First-principles data

Formula & Symmetry & Functional & Result \\
\hline
α-NbBiO$_{4}$ & - & r²SCAN & root-mean-square displacement of oxygen atoms along a at 298 K 0.094 Å; rms displacement of O along the b axis at 298 K 0.096 Å; O c-axis RMS displacement at 298 K 0.110 Å \\
Ga$_{2}$Sr$_{2}$O$_{5}$ & Pbca & r²SCAN & root-mean-square displacement of strontium atoms along a at 298 K 0.080 Å; rms displacement of Sr along the b axis at 298 K 0.099 Å; Sr c-axis RMS displacement at 298 K 0.080 Å; root-mean-square displacement of gallium atoms along a at 298 K 0.077 Å; rms displacement of Ga along the b axis at 298 K 0.070 Å; Ga c-axis RMS displacement at 298 K 0.074 Å \\
perovskite ScYO$_{3}$ & - & r²SCAN & root-mean-square displacement of oxygen atoms along a at 298 K 0.077 Å; rms displacement of O along the b axis at 298 K 0.090 Å; O c-axis RMS displacement at 298 K 0.079 Å \\
Sr$_2$ZnBiAs & P2$_1$/m, no. 11 & r2SCAN+rVV10 & root-mean-square displacement of bismuth atoms along a at 298 K 0.124 Å; rms displacement of Bi along the b axis at 298 K 0.099 Å; Bi c-axis RMS displacement at 298 K 0.127 Å; root-mean-square displacement of arsenic atoms along a at 298 K 0.115 Å; rms displacement of As along the b axis at 298 K 0.103 Å; As c-axis RMS displacement at 298 K 0.118 Å \\